Calculated properties

| crystal | symmetry | functional | remark | result |
|---|---|---|---|---|
| W2Mn3Si | P63/mmc | r2SCAN | with spin-orbit coupling | energy above competing phases 56 meV/atom |
| In4Al3Sb7 | R3m | r2SCAN+D3(BJ)-ATM+SOC | - | volume 32.2 Å³ per atom |
| tetragonal CdHgMn₂S₄ | I4̄2m | MACE-MPA-0 (machine-learned potential) | - | lowest optical phonon at the zone centre (negative if imaginary) 45.00 cm⁻¹ |
| AuPS$_2$ | Pm, #6 | r2SCAN+rVV10 | - | electron effective mass 0.37 electron masses |
| C12H2Cl2N8O14 | P21/c | r2SCAN+rVV10 | - | energy above hull 745 meV/atom; cohesive energy 4.79 eV/atom; density 2.03 g/cm³ |
| ordered Ba$_{0.5}$Sr$_{0.5}$Si | Amm2, #38 | r2SCAN | - | plasma energy 2.0 eV; root mean square Fermi speed 0.42 ×10⁶ m/s; coupling weighted logarithmic mean phonon energy 17 meV; coupling weighted root mean square phonon energy 22 meV; lambda times mean square phonon energy 80 meV²; phonon energy below which half of lambda lies 20 meV |
| Co$_2$FeGa(100) (Fm$\bar{3}$m) covered by TiAl(110) (P4/mmm) | - | r2SCAN+rVV10 | - | work of separation 5.85 J/m²; shortest distance across 2.45 Å; contact potential -0.07 eV |
| NiPt3B2 | Pm | r2SCAN | - | resistivity times mean free path along worst axis 18.5 ×10⁻¹⁶ Ω m² |